First-principles data

[r2SCAN+rVV10] hexagonal Ag2O (space group P-3m1): width of the hyperbolic energy window = 0.00 eV, chroma C* = 12, perceptual lightness L* = 63, a* (+ red, − green) = 10, b* = 5, smallest principal value of ħω_p = 4.56 eV
[r2SCAN] YPd2In (space group P63/mmc): width of the hyperbolic energy window = 0.00 eV, chroma C* = 13, perceptual lightness L* = 71, a* (+ red, − green) = 11, b* = 5, smallest principal value of ħω_p = 4.33 eV
[r2SCAN] AcCu2Al2 (space group I4/mmm): width of the hyperbolic energy window = 0.00 eV, chroma C* = 3, perceptual lightness L* = 78, a* (+ red, − green) = -2, b* = -3, smallest principal value of ħω_p = 4.25 eV
[r2SCAN] ZrCu5 (space group F-43m): width of the hyperbolic energy window = 0.00 eV, chroma C* = 4, perceptual lightness L* = 81, a* (+ red, − green) = 3, b* = 3, smallest principal value of ħω_p = 4.07 eV
[r2SCAN] Mg3Cd (space group I4/mmm): width of the hyperbolic energy window = 0.00 eV, chroma C* = 0.00, perceptual lightness L* = 95, a* (+ red, − green) = 0.00, b* = 0.00, smallest principal value of ħω_p = 8.00 eV
[r2SCAN] cubic nickel diphosphide: width of the hyperbolic energy window = 0.00 eV, chroma C* = 2, perceptual lightness L* = 80, a* (+ red, − green) = -1, b* = -1, fraction of incident solar radiation absorbed by a flat surface = 45 %
[r2SCAN] MgAl3Ge (space group P4/nmm): width of the hyperbolic energy window = 0.66 eV, chroma C* = 4, perceptual lightness L* = 89, a* (+ red, − green) = -2, b* = -3, smallest principal value of ħω_p = 3.09 eV